{"compound": "monoclinic CuAlCl4", "space_group": "Pc", "method": "r²SCAN+rVV10", "unit cell volume (Z = 2) [Å³]": 280.7, "volume per atom [Å³]": 23.39}
{"compound": "orthorhombic Ba2Ag2Sn", "space_group": "Immm", "method": "r2SCAN", "unit cell volume [Å³]": 310.5, "number of atoms in the cell": 10}
{"compound": "monoclinic ZnNiPuO6", "space_group": "C2/c", "method": "r²SCAN+U", "unit cell volume (Z = 4) [Å³]": 403.9, "volume per atom [Å³]": 11.22}
{"compound": "epsilon-Cu3Sn", "space_group": "Cmcm", "method": "PET-OMat (a learned potential that was trained on PBE), at its own relaxed structure and not DFT's", "unit cell volume [Å³]": 1158, "number of formula units Z": 20, "volume per atom [Å³]": 14.48}
{"compound": "monoclinic SrWF6", "space_group": "C2/m", "method": "r2SCAN", "remark": "doubtful: it relaxed to a cell whose proportions differ from the given one's by over 8%", "unit cell volume [Å³]": 226.0, "number of formula units Z": 2}
{"compound": "orthorhombic Fe5PtPdNi", "space_group": "Imma", "method": "EAM (force field)", "unit cell volume (Z = 4) [Å³]": 389.7}
{"compound": "rhombohedral ordered Mg0.5Zn0.5Se", "space_group": "R3m", "method": "PET-OMat-S+D3(BJ) (machine-learned potential)", "unit cell volume (hexagonal axes) [Å³]": 291.1, "number of atoms in the cell": 12, "volume per atom [Å³]": 24.26}
{"compound": "GaGeBi2", "space_group": "P-3m1", "method": "r²SCAN+rVV10", "unit cell volume [Å³]": 963.5, "number of atoms in the cell": 32}
{"compound": "trigonal Mn2Fe7", "space_group": "P-3m1", "method": "r2SCAN", "unit cell volume [Å³]": 112.6, "number of formula units Z": 1}
{"compound": "orthorhombic Ta2IrCo5", "space_group": "Amm2", "method": "MACE-MPA-0 (machine-learned potential)", "unit cell volume [Å³]": 203.9, "number of atoms in the cell": 16, "volume per atom [Å³]": 12.74}
{"compound": "triclinic C26H36N2O2", "space_group": "P-1", "method": "r²SCAN+rVV10", "unit cell volume [Å³]": 512.8, "number of formula units Z": 1}
{"compound": "monoclinic La4Zn4Al3In", "space_group": "Pm", "method": "PBEsol", "unit cell volume (12 atoms) [Å³]": 273.2}
{"compound": "monoclinic Ag2CdSiSe3Te", "space_group": "Cm", "method": "r2SCAN", "unit cell volume (16 atoms) [Å³]": 432.7}
{"compound": "tetragonal CuMg30AlO32", "space_group": "P4/mmm", "method": "HSE06", "unit cell volume (64 atoms) [Å³]": 592.6}
{"compound": "hexagonal Y3NiIn3Si2", "space_group": "P-62m", "method": "r2SCAN", "unit cell volume [Å³]": 189.5, "number of formula units Z": 1, "volume per atom [Å³]": 21.05}
{"compound": "tetragonal TiNbO4", "space_group": "I-4m2", "method": "PBE", "unit cell volume (Z = 2) [Å³]": 150.8}